First-principles data

Compound	Symmetry	Case	Functional	Result
tetragonal LaRhIrGa2	No. 119	-	DFT (r2SCAN)	product of resistivity and electron mean free path along the least favourable axis 23.7 ×10⁻¹⁶ Ω m²
orthorhombic Ba3SnTeS4	No. 63	La on the Ba site (La_Ba), 4c site at fractional coordinates (0, 0.05, 0.25), growth optimized for forming this defect	r²SCAN+rVV10 with HSE06 band edges	formation energy (charge +1, Fermi level at VBM) -0.57 eV; formation energy (charge 0, Fermi level at VBM) 1.32 eV; formation energy (charge -1, Fermi level at VBM) 2.97 eV
cubic AlMo4S8	No. 216	neutral Mo vacancy (V_Mo), μ_Mo at the Mo-rich limit	DFT (r2SCAN)	formation energy 2.91 eV
monoclinic Fr2K3I2Br3	No. 12	-	DFT (PBEsol)	electron effective mass 0.34 m_0
triclinic C24H32N4O6	No. 2	-	r²SCAN+rVV10 shifted to the HSE06 gap	photon energy at which the direct absorption coefficient reaches 1 μm⁻¹ 4.95 eV; calculated excess of the optical onset over the energy gap 0.63 eV; photon energy at which the direct absorption coefficient reaches 10 μm⁻¹ 5.05 eV; direct optical absorption coefficient α at λ = 589 nm 0.00 per μm; ideal solar cell efficiency η (thickness L = 0.5 μm, direct absorption) 0.0 %
SrCN2(01-12) on a cubic LaAlO3(110) substrate	-	-	r²SCAN+rVV10	W_sep 1.62 J m⁻²; shortest interatomic distance across the interface 2.07 Å; interface dipole barrier -1.76 eV
rhombohedral Ca2Ni3Sn	No. 166	-	DFT (PBEsol)	softest optical mode frequency at q = 0 (negative if unstable) 53.56 1/cm; 300 K lattice-scattering resistivity in the basal plane 34.64 μΩ·cm; ρ_c (phonon-limited, 300 K) 14.13 μΩ·cm; electron-phonon coupling parameter 0.316; electron MFP at room temperature 6.076 nm
tetragonal Nb3Ge5	No. 118	-	DFT (r2SCAN)	calculated band gap E_g 0.00 eV